## BaAuSnBi (Cmcm)
r2SCAN+rVV10 results
magnetic moment: 0.0 Bohr magnetons per atom

## CsFe2AsO3(AsO4) (P1)
r2SCAN+U results
largest atomic magnetic moment: 3.76 μB
μ_0M_s: 0.00 T
energy by which FM order is favored over the best competing order: -7 meV per magnetic atom

## Li2BiInTe4 (I-42m)
HSE06 results
calculated smallest direct band-gap energy Eg,dir: 1.58 eV

## Fe2O(AsO4) (Cc)
PBEsol results
E_form: -1.2 eV/atom